| compound | space group | case | theory | remark | result |
|---|---|---|---|---|---|
| Ag1 As1 Eu1 | P63/mmc, no. 194 | - | r2SCAN meta-GGA | - | Drude plasma energy ħΩ_p 1.18 eV; √⟨v_F²⟩ 3.71 ×10⁵ m/s; λ × ρ_0 143 ×10⁻¹⁶ Ω m²; plasma frequency along the direction where it is lowest 0.66 eV; largest principal value of ω_p 1.37 eV; ρ_0λ along the best axis 113 ×10⁻¹⁶ Ω m² |
| Cl1 K3 O4 | Immm, no. 71 | - | r2SCAN meta-GGA | - | electron effective mass 9.70 m0 |
| CuAu-type InGaP2 | - | point defect C_P | HSE06 hybrid DFT | - | (0/1-) defect level above the top of the valence band 0.04 eV; (0/1-) defect level below the bottom of the conduction band 1.72 eV |
| Ba1 Se4 Ti1 Zn1 | P4/nbm, no. 125 | - | r2SCAN meta-GGA | - | minimum optical phonon frequency ω_min at the Γ point (imaginary modes negative) 25.47 cm^-1; average electronic part of the relative permittivity 5.344; direction-averaged n(0) 2.312; optical birefringence (extraordinary minus ordinary) 0.131 |
| Ir1 Rh2 S4 | C2/m, no. 12 | (001) facet | r2SCAN+rVV10 | - | surface energy per unit area 1.30 J/m^2 |
| La1 Mn1 P2 Ru1 | I-4m2, no. 119 | - | rev-vdW-DF2 | - | DOS within ~0.4 eV of E_F 0.693 states/eV per atom |
| orthorhombic LaGaO3 | Pnma | O vacancy, site 8d at 0.23 0.54 0.73 | r2SCAN with HSE06 band edges | further charges may be stable | (2+/1+) defect level above the top of the valence band 3.27 eV; (2+/1+) defect level below the bottom of the conduction band 2.15 eV; (1+/0) defect level above the top of the valence band 3.41 eV; (1+/0) defect level below the bottom of the conduction band 2.01 eV; (0/2-) defect level above the top of the valence band 5.17 eV; (0/2-) defect level below the bottom of the conduction band 0.25 eV |
| Al1 Mn1 Te4 | P2/m, no. 10 | - | r2SCAN+rVV10 | - | DOS at the Fermi level (SOC included) 0.41 per eV per atom |